Computed values

Q: What does r²SCAN with the coupling to phonons give for Sc3Hf4N8 in C2/m?
A: The Sommerfeld constant γ from r2SCAN is 4.96 mJ/(mol K²).